PET-OMATPES (a learned potential that was trained on r2SCAN), at its own relaxed structure and not DFT's gives tetragonal KBH₄ a volume of the unit cell (12 atoms) of 143.4 Å³.
r2SCAN+D4 gives C₆Cl₆ (P2₁/c, #14) a volume of the unit cell (Z = 2) of 456.3 Å³.
r2SCAN meta-GGA predicts that Mn4FePtNi4 (P4mm) has a unit cell volume of 126.6 Å³, a number of formula units Z of 1 and a volume per atom of 12.66 Å³.
HSE06 hybrid DFT predicts that Nb₃TiC₂ (P3m1, #156) has a cell volume V (6 atoms) of 81.78 Å³.
HSE06 hybrid DFT gives NaIrTe2 (P-3m1) a volume of the unit cell of 100.5 Å³ and a number of atoms in the cell of 4.
rVV10 predicts that IrSBr (Pmmn, #59) has a cell volume (6 atoms) of 135.4 Å³.
r2SCAN meta-GGA gives Cd₆Pd (Cmcm, #63) a unit cell volume (Z = 4) of 575.1 Å³.
mBEEF predicts that Mo2GaC (P-6m2) has a unit cell volume (4 atoms) of 51.37 Å³ and a volume per atom of 12.84 Å³.